K2CrO4 (Pnma) by DFT (PBE) (remark: without LO-TO splitting) → highest zone-center phonon frequency 930 cm-1
Sn₅Si₇ (Cm, No. 8), at 3 GPa by DFT (PBEsol) (remark: without LO-TO splitting) → highest zone-center phonon frequency 495 cm-1
Sr₂FeO₂F₂ (I4/mmm, No. 139), uniaxially strained by -2.4% along [110] by HSE06 hybrid DFT (remark: without LO-TO splitting) → highest zone-center phonon frequency 527 cm-1
Ruddlesden–Popper Sr₃Ti₂O₇ by r2SCAN meta-GGA (remark: without LO-TO splitting) → highest zone-center phonon frequency 689 cm-1
YRe2Ga2C (P4/mmm), on the lattice of YMn2Ga2C by HSE06 hybrid DFT (remark: without LO-TO splitting) → highest zone-center phonon frequency 634 cm-1
InAl2GaAsBi3 (Pm), on the lattice of InAl2GaAsSb3 by r2SCAN meta-GGA (remark: without LO-TO splitting) → highest zone-center phonon frequency 340 cm-1
gamma-CsPbI3 (Pnma) by HSE06 hybrid DFT (remark: without LO-TO splitting) → highest zone-center phonon frequency 115 cm-1
wurtzite CdSe, biaxial ε_∥ = +1%, (101̄0) plane by Stillinger-Weber (force field) (remark: without LO-TO splitting) → highest zone-center phonon frequency 257 cm-1